Simulation summary

Compound  Space group  Method  Remark  Result
PPt3Sr  No. 99  vdW-DF2  -  unit cell volume (Z = 1) 104.0 Å³
rutile-type calcium dibromide  -  r2SCAN  -  unit cell volume 202.2 Å³; number of formula units Z 2
ZrI4  P-43m  rev-vdW-DF2  -  cell volume 232.1 Å³; number of formula units Z 1; volume per atom 46.41 Å³
Al20F2Mg2Na4O33  No. 166  r2SCAN  -  volume of the unit cell (hexagonal axes) 1986 Å³; number of atoms in the cell 183
BeCdO2  No. 115  HSE06  -  unit cell volume (4 atoms) 43.21 Å³
Br2Ca4STe  No. 10  r2SCAN+D3(BJ)-ATM+SOC  -  cell volume V (Z = 1) 213.8 Å³; volume per atom 26.73 Å³
IrLaSi3  No. 107  PBEsol  -  unit cell volume (10 atoms) 177.7 Å³
Ge2SiSn  No. 25  SCAN  -  unit cell volume 98.91 Å³; number of formula units Z 1; volume per atom 24.73 Å³
CaO5PdSr2  No. 71  PBEsol  -  unit cell volume 255.3 Å³; number of atoms in the cell 18
Sb4Ta  No. 15  rMS-RPBEl  -  conventional cell volume (20 atoms) 558.6 Å³; volume per atom 27.93 Å³
CCaF2O3Ra  No. 194  r2SCAN  -  unit-cell volume (16 atoms) 225.9 Å³
TcI2Cl2  P2/c  r2SCAN+rVV10  -  volume of the unit cell 305.3 Å³; number of atoms in the cell 10
Cs3CuGe4  No. 63  r2SCAN  -  unit cell volume (Z = 4) 1144 Å³; volume per atom 35.74 Å³
AlFe3Mn4  No. 166  r2SCAN  -  cell volume (hexagonal axes) 305.0 Å³; number of atoms in the cell 24
Cu2F9HgRb3  No. 164  r2SCAN  -  unit cell volume 224.7 Å³; number of formula units Z 1
Cs2Au2Br5I  Fmm2  PBE  -  unit cell volume (40 atoms) 1544 Å³
LiMg2Zn2P3  Cm  r2SCAN  -  unit cell volume (Z = 2) 297.3 Å³; volume per atom 18.58 Å³
GeSi13  No. 160  PET-OMat-S (machine-learned potential)  -  unit cell volume (hexagonal axes) 865.9 Å³; number of atoms in the cell 42; volume per atom 20.62 Å³
Sb2FeAlO6  C2/m  PBEsol  -  cell volume (Z = 2) 220.1 Å³
BeZnTe2  Pmc21  PET-MAD-S 1.6 (machine-learned potential)  -  unit cell volume 204.6 Å³; number of formula units Z 2
CrSe8Ti3  No. 166  r2SCAN+rVV10  -  cell volume V (hexagonal axes, 36 atoms) 799.9 Å³
CoPtAl2  P1  PBEsol  -  conventional cell volume 211.2 Å³; number of atoms in the cell 16
NiPtRuV  No. 47  PBEsol  -  unit cell volume 51.18 Å³; number of atoms in the cell 4; volume per atom 12.79 Å³
VRh2Sn  I4/mmm  SCAN  -  volume of the conventional unit cell 119.5 Å³; number of formula units Z 2
BaHgSe2  Cmc21  r2SCAN+rVV10  -  cell volume V (16 atoms) 506.1 Å³; volume per atom 31.63 Å³
La2NbO6Sr  No. 148  SevenNet-l3i5 (machine-learned potential)  -  cell volume V (hexagonal axes) 479.3 Å³; number of formula units Z 3
Hg5Ni2Sc4  No. 139  r2SCAN  -  cell volume (22 atoms) 433.8 Å³; volume per atom 19.72 Å³
Pd3PtTi2  No. 25  PBEsol  -  unit cell volume (Z = 1) 88.85 Å³; volume per atom 14.81 Å³
CsBi4Te6 (caesium bismuth telluride)  No. 12  BEEF-vdW  -  conventional cell volume 3522 Å³; number of formula units Z 8; volume per atom 40.02 Å³
As4CdMgSi2  No. 82  PET-MAD-S 1.6 (machine-learned potential)  -  unit cell volume (16 atoms) 379.1 Å³
Cs2Ge3S8Zn  No. 14  optB88-vdW  it relaxed far from the starting structure  volume of the conventional unit cell 1539 Å³; number of atoms in the cell 56; volume per atom 27.49 Å³
MgO2Zn  No. 166  optB88-vdW  -  unit cell volume (hexagonal axes) 118.2 Å³; number of atoms in the cell 12